First-principles data

At the r2SCAN meta-GGA level, Mg4Pd3 (space group R-3) shows a bare Drude plasma energy of 6.10 eV, a smallest principal Drude plasma energy ħω_p of 6.03 eV, a lowest bulk plasmon energy of 12.06 eV, a LSPR quality factor −ε′/ε″ (λ = 633 nm) of 2.3, a solar-weighted absorptance of an optically thick sample of 21 % and a T_vis of a 10 nm film of 51 %.
At the r2SCAN+rVV10 level, Y8PdTe4Se3 (space group R-3m) shows a bare Drude plasma energy of 2.37 eV, a lowest bulk plasmon energy of 15.85 eV, a solar-weighted absorptance of an optically thick sample of 56 %, a T_vis of a 10 nm film of 59 %, a bandwidth of hyperbolic dispersion of 0.00 eV and a mean imaginary dielectric constant ε₂ due to interband transitions at wavelengths of 800 to 2500 nm of 24.
At the r2SCAN meta-GGA level, Sc2CuAu (space group P4/mmm) shows a bare Drude plasma energy of 5.20 eV, a smallest principal Drude plasma energy ħω_p of 5.00 eV, a lowest bulk plasmon energy of 12.44 eV, a LSPR quality factor −ε′/ε″ (λ = 633 nm) of 0.46, a solar-weighted absorptance of an optically thick sample of 41 % and a T_vis of a 10 nm film of 56 %.
At the r2SCAN meta-GGA level, YCo2GeB (space group I4mm) shows a bare Drude plasma energy of 4.40 eV, a smallest principal Drude plasma energy ħω_p of 3.59 eV, a lowest bulk plasmon energy of 14.90 eV, a solar-weighted absorptance of an optically thick sample of 47 %, a T_vis of a 10 nm film of 32 % and a bandwidth of hyperbolic dispersion of 0.00 eV.
According to r2SCAN meta-GGA, Zr2Ir2Al (space group Immm) has a bare Drude plasma energy of 4.41 eV, a smallest principal Drude plasma energy ħω_p of 3.30 eV, a lowest bulk plasmon energy of 14.28 eV, a solar-weighted absorptance of an optically thick sample of 45 %, a T_vis of a 10 nm film of 36 % and a bandwidth of hyperbolic dispersion of 0.00 eV.
According to r2SCAN meta-GGA, LaMgSn6 (space group P4/mmm) has a bare Drude plasma energy of 5.79 eV, a smallest principal Drude plasma energy ħω_p of 5.66 eV, a lowest bulk plasmon energy of 13.29 eV, a LSPR quality factor −ε′/ε″ (λ = 633 nm) of 1.2, a solar-weighted absorptance of an optically thick sample of 20 % and a T_vis of a 10 nm film of 16 %.
At the r2SCAN meta-GGA level, Nb4Rh (space group R-3m) shows a bare Drude plasma energy of 5.09 eV, a smallest principal Drude plasma energy ħω_p of 4.96 eV, a lowest bulk plasmon energy of 10.58 eV, a LSPR quality factor −ε′/ε″ (λ = 633 nm) of 0.43, a solar-weighted absorptance of an optically thick sample of 30 % and a T_vis of a 10 nm film of 13 %.
At the r2SCAN meta-GGA level, La2Ir3PdSn4 (space group P-4m2) shows a bare Drude plasma energy of 3.79 eV, a smallest principal Drude plasma energy ħω_p of 2.11 eV, a lowest bulk plasmon energy of 14.14 eV, a LSPR quality factor −ε′/ε″ (λ = 633 nm) of 0.11, a solar-weighted absorptance of an optically thick sample of 43 % and a T_vis of a 10 nm film of 36 %.
At the r2SCAN meta-GGA level, Hf2SnB (space group P63/mmc) shows a bare Drude plasma energy of 4.29 eV, a smallest principal Drude plasma energy ħω_p of 2.30 eV, a lowest bulk plasmon energy of 17.19 eV, a solar-weighted absorptance of an optically thick sample of 47 %, a T_vis of a 10 nm film of 26 % and a bandwidth of hyperbolic dispersion of 0.00 eV.
According to r2SCAN meta-GGA, CuPdSe3 (space group P2_1/m) has a bare Drude plasma energy of 2.61 eV, a smallest principal Drude plasma energy ħω_p of 1.45 eV, a lowest bulk plasmon energy of 18.53 eV, a LSPR quality factor −ε′/ε″ (λ = 633 nm) of 0.35, a solar-weighted absorptance of an optically thick sample of 40 % and a T_vis of a 10 nm film of 28 %.
According to r2SCAN meta-GGA, Sr2LaMg9 (space group R-3m) has a bare Drude plasma energy of 3.49 eV, a smallest principal Drude plasma energy ħω_p of 3.38 eV, a lowest bulk plasmon energy of 9.94 eV, a LSPR quality factor −ε′/ε″ (λ = 633 nm) of 0.91, a solar-weighted absorptance of an optically thick sample of 30 % and a T_vis of a 10 nm film of 36 %.
According to r2SCAN meta-GGA, Ta5GeSi2 (space group I4/mcm) has a bare Drude plasma energy of 4.05 eV, a smallest principal Drude plasma energy ħω_p of 3.99 eV, a lowest bulk plasmon energy of 20.95 eV, a solar-weighted absorptance of an optically thick sample of 43 %, a T_vis of a 10 nm film of 25 % and a bandwidth of hyperbolic dispersion of 0.00 eV.
At the r2SCAN meta-GGA level, NdRu3B2 (space group P6/mmm) shows a bare Drude plasma energy of 4.55 eV, a smallest principal Drude plasma energy ħω_p of 4.09 eV, a lowest bulk plasmon energy of 15.24 eV, a LSPR quality factor −ε′/ε″ (λ = 633 nm) of 0.08, a solar-weighted absorptance of an optically thick sample of 39 % and a T_vis of a 10 nm film of 33 %.
At the r2SCAN meta-GGA level, Sc3RuGa3Ge2 (space group P-62m) shows a bare Drude plasma energy of 2.23 eV, a smallest principal Drude plasma energy ħω_p of 2.01 eV, a lowest bulk plasmon energy of 15.89 eV, a solar-weighted absorptance of an optically thick sample of 50 %, a T_vis of a 10 nm film of 21 % and a bandwidth of hyperbolic dispersion of 0.00 eV.
According to r2SCAN meta-GGA, La5Pt6 (space group Cmmm) has a bare Drude plasma energy of 3.70 eV, a smallest principal Drude plasma energy ħω_p of 3.31 eV, a lowest bulk plasmon energy of 11.14 eV, a solar-weighted absorptance of an optically thick sample of 49 %, a T_vis of a 10 nm film of 26 % and a bandwidth of hyperbolic dispersion of 0.00 eV.
At the r2SCAN meta-GGA level, Ti4MnFe (space group P4/mmm) shows a bare Drude plasma energy of 3.21 eV, a smallest principal Drude plasma energy ħω_p of 2.36 eV, a lowest bulk plasmon energy of 15.79 eV, a solar-weighted absorptance of an optically thick sample of 44 %, a T_vis of a 10 nm film of 17 % and a bandwidth of hyperbolic dispersion of 0.00 eV.
According to r2SCAN meta-GGA, NdAu2Ge2 (space group I4/mmm) has a bare Drude plasma energy of 5.24 eV, a smallest principal Drude plasma energy ħω_p of 5.04 eV, a lowest bulk plasmon energy of 14.57 eV, a solar-weighted absorptance of an optically thick sample of 43 %, a T_vis of a 10 nm film of 26 % and a bandwidth of hyperbolic dispersion of 0.00 eV.
According to r2SCAN+rVV10, Sr2Ag4Sb3As (space group P-4m2) has a bare Drude plasma energy of 3.96 eV, a smallest principal Drude plasma energy ħω_p of 1.60 eV, a lowest bulk plasmon energy of 12.13 eV, a solar-weighted absorptance of an optically thick sample of 50 % and a bandwidth of hyperbolic dispersion of 0.80 eV.
At the r2SCAN meta-GGA level, Cu6TiVSe8 (space group P-4m2) shows a bare Drude plasma energy of 1.68 eV, a lowest bulk plasmon energy of 17.11 eV, a solar-weighted absorptance of an optically thick sample of 73 %, a T_vis of a 10 nm film of 55 %, a bandwidth of hyperbolic dispersion of 0.00 eV and a mean imaginary dielectric constant ε₂ due to interband transitions at wavelengths of 800 to 2500 nm of 1.2.
At the r2SCAN meta-GGA level, BaCaMgAl (space group F-43m) shows a bare Drude plasma energy of 3.70 eV, a lowest bulk plasmon energy of 9.94 eV, a LSPR quality factor −ε′/ε″ (λ = 633 nm) of 0.18, a solar-weighted absorptance of an optically thick sample of 41 %, a T_vis of a 10 nm film of 26 % and a mean imaginary dielectric constant ε₂ due to interband transitions at wavelengths of 800 to 2500 nm of 25.
At the r2SCAN meta-GGA level, MgRh2Zn (space group Fm-3m) shows a bare Drude plasma energy of 7.01 eV, a lowest bulk plasmon energy of 15.66 eV, a LSPR quality factor −ε′/ε″ (λ = 633 nm) of 0.31, a solar-weighted absorptance of an optically thick sample of 33 %, a T_vis of a 10 nm film of 37 % and a mean imaginary dielectric constant ε₂ due to interband transitions at wavelengths of 800 to 2500 nm of 16.
According to r2SCAN meta-GGA, Ca2Ni5Zn12 (space group R-3m) has a bare Drude plasma energy of 3.95 eV, a smallest principal Drude plasma energy ħω_p of 3.40 eV, a lowest bulk plasmon energy of 12.51 eV, a LSPR quality factor −ε′/ε″ (λ = 633 nm) of 0.51, a solar-weighted absorptance of an optically thick sample of 33 % and a T_vis of a 10 nm film of 29 %.
At the r2SCAN meta-GGA level, YTi2Rh4Al (space group R-3m) shows a bare Drude plasma energy of 3.68 eV, a smallest principal Drude plasma energy ħω_p of 3.07 eV, a lowest bulk plasmon energy of 14.25 eV, a solar-weighted absorptance of an optically thick sample of 45 %, a T_vis of a 10 nm film of 24 % and a bandwidth of hyperbolic dispersion of 0.00 eV.
At the r2SCAN meta-GGA level, CrB-type CaSi shows a bare Drude plasma energy of 2.70 eV, a smallest principal Drude plasma energy ħω_p of 1.91 eV, a lowest bulk plasmon energy of 13.04 eV, a solar-weighted absorptance of an optically thick sample of 63 %, a T_vis of a 10 nm film of 33 % and a bandwidth of hyperbolic dispersion of 0.00 eV.
At the r2SCAN meta-GGA level, ZrAsP (space group P4/nmm) shows a bare Drude plasma energy of 4.99 eV, a smallest principal Drude plasma energy ħω_p of 2.11 eV, a lowest bulk plasmon energy of 19.24 eV, a solar-weighted absorptance of an optically thick sample of 45 %, a T_vis of a 10 nm film of 17 % and a bandwidth of hyperbolic dispersion of 0.12 eV.
According to r2SCAN meta-GGA, BaMg3Zn2 (space group C2/m) has a bare Drude plasma energy of 4.12 eV, a smallest principal Drude plasma energy ħω_p of 2.73 eV, a lowest bulk plasmon energy of 9.89 eV, a LSPR quality factor −ε′/ε″ (λ = 633 nm) of 0.65, a solar-weighted absorptance of an optically thick sample of 29 % and a T_vis of a 10 nm film of 28 %.
According to r2SCAN meta-GGA, Ca3Si2N2 (space group P21/m) has a bare Drude plasma energy of 2.52 eV, a smallest principal Drude plasma energy ħω_p of 0.61 eV, a lowest bulk plasmon energy of 1.44 eV, a width of the transparent window on the high-energy side of the plasmon of 0.00 eV, a solar-weighted absorptance of an optically thick sample of 69 % and a T_vis of a 10 nm film of 57 %.
At the r2SCAN meta-GGA level, CaPtInGa (space group C2/m) shows a bare Drude plasma energy of 4.79 eV, a smallest principal Drude plasma energy ħω_p of 3.92 eV, a lowest bulk plasmon energy of 12.69 eV, a LSPR quality factor −ε′/ε″ (λ = 633 nm) of 0.16, a solar-weighted absorptance of an optically thick sample of 40 % and a T_vis of a 10 nm film of 29 %.
According to r2SCAN meta-GGA, Zr10Al3Sb3 (space group P-62m) has a bare Drude plasma energy of 2.46 eV, a smallest principal Drude plasma energy ħω_p of 2.15 eV, a lowest bulk plasmon energy of 16.68 eV, a solar-weighted absorptance of an optically thick sample of 46 %, a T_vis of a 10 nm film of 22 % and a bandwidth of hyperbolic dispersion of 0.00 eV.
At the r2SCAN meta-GGA level, Ca4AuSnN2 (space group Amm2) shows a bare Drude plasma energy of 3.03 eV, a smallest principal Drude plasma energy ħω_p of 0.71 eV, a lowest bulk plasmon energy of 10.94 eV, an interband transition threshold of 0.54 eV, a solar-weighted absorptance of an optically thick sample of 60 % and a T_vis of a 10 nm film of 44 %.
At the r2SCAN+rVV10 level, Fr5Pt3N3 (space group P-62m) shows a bare Drude plasma energy of 3.61 eV, a smallest principal Drude plasma energy ħω_p of 0.27 eV, a lowest bulk plasmon energy of 3.62 eV, a width of the transparent window on the high-energy side of the plasmon of 0.00 eV and a solar-weighted absorptance of an optically thick sample of 64 %.
At the r2SCAN+rVV10 level, Ca2PdIn (space group R3m) shows a bare Drude plasma energy of 3.51 eV, a smallest principal Drude plasma energy ħω_p of 1.89 eV, a lowest bulk plasmon energy of 10.73 eV, a LSPR quality factor −ε′/ε″ (λ = 633 nm) of 0.55, a solar-weighted absorptance of an optically thick sample of 43 % and a T_vis of a 10 nm film of 49 %.